First-principles data

r2SCAN+DMFT at 600 K with no U on the anions gives Co3Cr4(PO4)6 (space group P-1, No. 2) a photon energy at which an insulator's DMFT absorption coefficient reaches 5 μm⁻¹ of 3.7 eV, an α_sol (200 nm insulator film, DMFT) of 3 %, an α_DMFT(λ = 633 nm) of 0.0 per μm, a 633 nm optical reflectivity within DMFT of 9 % and a paramagnetic-phase gap from DMFT optics of 2.7 eV.